DFT results

Compound & Space group & Functional & Remark & Result & experiment \\
\hline
hexagonal Ni2 Si1 Zr1 & P6$_3$/mmc & r²SCAN & the magnetic order is undecided & maximum local magnetic moment 0.11 μ_B; magnetic polarization J 0.05 T; magnitude of the spin polarization at the Fermi level 38 %; FM stabilisation energy against the most favourable competing order 1 meV per magnetic atom & - \\
Nb2Co4AlSi & P4/mmm & r²SCAN & - & maximum local magnetic moment 1.32 μ_B; magnetic polarization J 0.57 T; magnitude of the spin polarization at the Fermi level 89 %; FM stabilisation energy against the most favourable competing order 162 meV per magnetic atom & - \\
orthorhombic Cu2 Li2 O3 & Immm & r²SCAN & - & maximum local magnetic moment 0.57 μ_B; magnetic polarization J 0.00 T & - \\
orthorhombic Hf2 O6 W1 & Cmmm & r²SCAN & the magnetic order is undecided & maximum local magnetic moment 0.40 μ_B; magnetic polarization J 0.11 T; magnitude of the spin polarization at the Fermi level 80 %; FM stabilisation energy against the most favourable competing order 2.7 meV per magnetic atom & - \\
rhombohedral Al1 Cr2 O6 V1 & R3 & r2SCAN+U & - & maximum local magnetic moment 2.42 μ_B; magnetic polarization J 0.00 T; FM stabilisation energy against the most favourable competing order -27 meV per magnetic atom & - \\
cubic F6 K1 Mn2 & Fm$\bar{3}$m & r2SCAN+U & - & maximum local magnetic moment 3.87 μ_B; magnetic polarization J 0.81 T; magnitude of the spin polarization at the Fermi level 100 %; FM stabilisation energy against the most favourable competing order 18 meV per magnetic atom & - \\
tetragonal Co1 O4 Te1 & I4$_1$md & HSE & - & maximum local magnetic moment 2.60 μ_B; magnetic polarization J 0.00 T; FM stabilisation energy against the most favourable competing order -9 meV per magnetic atom & - \\
La3Eu2Pb3 & P63/mcm & r²SCAN & - & maximum local magnetic moment 6.99 μ_B; magnetic polarization J 0.04 T; magnitude of the spin polarization at the Fermi level 14 %; FM stabilisation energy against the most favourable competing order -5 meV per magnetic atom & - \\
rhombohedral Co1 Li1 Nb1 O6 Ti1 & R3 & r2SCAN+U & - & maximum local magnetic moment 2.57 μ_B; magnetic polarization J 0.00 T; FM stabilisation energy against the most favourable competing order -2 meV per magnetic atom & - \\
tetragonal Cl6 Cu1 Ni1 Rb2 & I4/mmm & r2SCAN+rVV10 & - & maximum local magnetic moment 1.45 μ_B; magnetic polarization J 0.00 T; FM stabilisation energy against the most favourable competing order -8 meV per magnetic atom & - \\
hexagonal Fe1 Gd6 Te2 & P$\bar{6}$2m & r²SCAN & - & maximum local magnetic moment 7.47 μ_B; magnetic polarization J 2.11 T; magnitude of the spin polarization at the Fermi level 20 %; FM stabilisation energy against the most favourable competing order -96 meV per magnetic atom & - \\
FeF3 & I4/mcm & r2SCAN+U & - & maximum local magnetic moment 4.08 μ_B; magnetic polarization J 0.00 T; FM stabilisation energy against the most favourable competing order -161.9 meV per magnetic atom & FeF3 (R-3c): saturation magnetisation 0.004 T (300 K, weak net moment of antiferromagnet); FeF3 (pyrochlore, Fd-3m): ordered moment 3.32 μB (for Fe, neutron diffraction) \\